RbAlSe2 (space group Ama2, orthorhombic) was studied in PET-MAD-S 1.6 (machine-learned potential), where its unit cell volume equals 575.5 Å³, its number of atoms in the cell equals 16 and its volume per atom equals 35.97 Å³. Within r2SCAN, BeSi5C4N2 (space group P-4m2, tetragonal) is found to have a cell volume (Z = 1) of 115.6 Å³. Within WC, KNa5As2 (space group Immm, orthorhombic) is found to have a unit cell volume (16 atoms) of 493.7 Å³ and a volume per atom of 30.85 Å³. Within r2SCAN, Sc4SiS2 (space group Cmcm, orthorhombic) is found to have a unit cell volume of 539.8 Å³ and a number of formula units Z of 4. Ni2CuSn (space group I4/mmm, tetragonal) was studied in PET-OMat-S (machine-learned potential), where its volume of the unit cell equals 106.3 Å³, its number of formula units Z equals 2 and its volume per atom equals 13.28 Å³. Within r2SCAN, Al2SnO5 (space group Cmcm) is found to have a cell volume (Z = 4) of 350.1 Å³. Y2BeO4 (space group Pnma, orthorhombic) was studied in r2SCAN, where its unit cell volume (Z = 4) equals 363.4 Å³ and its volume per atom equals 12.98 Å³. Within r2SCAN, molybdenum mononitride (space group P63/mmc, hexagonal) is found to have a unit-cell volume (Z = 4) of 79.92 Å³.